Computed values

When trigonal Al$_{3}$BP$_{3}$Sb (space group P3m1) is calculated with PET-OMat-S (machine-learned potential), the mean atomic volume is 20.3 Å^3/atom.

When tetragonal AgAlSiTe$_{4}$ (space group I$\bar{4}$) (calculated at 300 K) is calculated with r2SCAN+rVV10, the lattice thermal conductivity (κ$_{l}$) along [100] is 2.5 W/m-K, the b-axis lattice thermal conductivity is 2.5 W/m-K and the lattice thermal conductivity κ$_{l}$ in the c direction is 2.5 W/m-K.

We ran r2SCAN+U on double perovskite IrNiO$_{6}$Sr$_{2}$ (space group P2$_{1}$/c) and found that its C$_{11}$ is 230 GPa, its C$_{12}$ is 105 GPa, its C$_{13}$ is 128 GPa, its C$_{22}$ is 234 GPa, its C$_{23}$ is 97.6 GPa and its C$_{33}$ is 230 GPa.

We ran TM on rhombohedral Br$_{6}$In$_{2}$RbY (space group R3) (at the lattice parameters of RbYIn$_{2}$Cl$_{6}$) and found that its calculated E$_{g}$ is 2.45 eV.